Simulation summary

| Crystal | Symmetry | Case | Functional | Directionally averaged lattice thermal conductivity κ_L at 300 K from the r2SCAN phonon BTE [W/mK] | 300 K lattice thermal conductivity (LTC) in the lowest-κ direction from r2SCAN Boltzmann transport calculations [W/mK] | Ratio of largest to smallest principal lattice thermal conductivity at 300 K from the phonon Boltzmann equation at the r²SCAN level | Mean relative phonon linewidth at 300 K (BTE, r2SCAN) [%] | Coherence fraction κ_C/(κ_P + κ_C) at 300 K from r2SCAN BTE calculations [%] | r2SCAN orientationally averaged lattice thermal conductivity κ_lat for 20 nm grains at 300 K [W/mK] |
|---|---|---|---|---|---|---|---|---|---|
| Zn2SiS2 | Imm2 | temperature: 300, grain: 20 | Boltzmann equation in r2SCAN | 12.70 | 11.32 | 1.24 | 1.59 | 1.32 | 2.4 |